When aluminum gallium phosphide (Al2GaP3) (P3m1, no. 156) is calculated with DFT-r2SCAN, the cell volume V (Z = 1) is 122.4 Å³ and the volume per atom is 20.41 Å³.

When the Mg-Ni-In compound MgNi2In (P63/mmc, no. 194) is calculated with DFT-r2SCAN, the unit-cell volume is 120.1 Å³ and the number of formula units Z is 2.

We ran DFT-r2SCAN on lanthanum copper carbide (LaCuC) (P42/mmc, no. 131) and found that its cell volume V is 108.5 Å³ and its number of formula units Z is 2.

We ran rVV10 on niobium titanium platinum selenide (NbTiPtSe6) (P3m1, no. 156) and found that its volume of the unit cell (9 atoms) is 205.0 Å³ and its volume per atom is 22.78 Å³.

We ran DFT-r2SCAN on potassium sodium platinum telluride (KNaPtTe) (Pmmn, no. 59) and found that its conventional cell volume (Z = 4) is 453.0 Å³.

We ran DFT-r2SCAN on indium gallium aluminum phosphide (InGa2AlP4) (C2, no. 5) and found that its volume of the conventional unit cell is 345.7 Å³ and its number of atoms in the cell is 16.

When LaSbS2Br2 (P21/c, no. 14) is calculated with AM05, the cell volume is 1381 Å³, the number of atoms in the cell is 48 and the volume per atom is 28.77 Å³.

We ran DFT-r2SCAN on the La-Nb-Ga compound LaNbGa (P4/nmm, no. 129) and found that its cell volume V (Z = 2) is 148.6 Å³.